With r2SCAN+rVV10, we obtain for O4 Se3 Tc1 [Pm] a hole mass (along c) of 0.73 m_e, a hole mass (along b) of 1.3 m_e and a hole mass (normal to the bc plane) of 40 m_e.